{"compound": "film of ZrOs on ZnO (0001)", "method": "r2SCAN with HSE06 band edges", "remark": "this method failed its lab check", "electron injection barrier [eV]": -0.83, "hole injection barrier [eV]": 3.33}
{"compound": "Sr₂MgMn₂As₂O₂", "space_group": "No. 139", "method": "r2SCAN", "magnetic moment [μB per atom]": 0.00}
{"compound": "LaPdZn₂", "space_group": "No. 63", "method": "r2SCAN", "density of electronic states at ε_F [per eV per atom]": 0.45}
{"compound": "BiMg2Se3F", "space_group": "P4/mmm", "method": "r2SCAN+rVV10", "density ρ [g/cm³]": 5.33, "energy above the convex hull of competing phases [meV per atom]": 176, "cohesive energy (E_coh) [eV/atom]": 3.61}
{"compound": "CoAs₂O₄", "space_group": "No. 84", "method": "r2SCAN+U", "frequency of the highest phonon mode [cm-1]": 816, "mean vibrational frequency [cm-1]": 340, "Debye temperature from the mean lattice vibrational frequency [K]": 652, "maximum phonon gap width Δω_max [cm-1]": 66, "zero-point vibrational energy [meV per atom]": 63.2, "isochoric specific heat capacity (298 K) [J/(g K)]": 0.498}
{"compound": "Ba3AsBr3", "space_group": "Pm-3m", "system": "on the lattice of Sr3AsBr3", "method": "r2SCAN", "lowest Γ-point phonon frequency excluding acoustic modes (imaginary reported as negative) [cm-1]": -33.73, "birefringence (n_e − n_o)": 0.000}
{"compound": "LiLa₂PtO₆", "space_group": "No. 14", "method": "r2SCAN", "La 5d contribution to N(E_F) in states per eV per La atom": 0.071, "La 4f contribution to N(E_F) in states per eV per La atom": 0.023, "Pt 5d contribution to N(E_F) in states per eV per Pt atom": 1.22, "O 2p contribution to N(E_F) in states per eV per O atom": 0.32}
{"compound": "WCoP2", "space_group": "P63/mmc", "method": "PBEsol + SOC", "a-axis resistivity at 300 K [uOhm cm]": 30, "c-axis resistivity at 300 K [uOhm cm]": 21}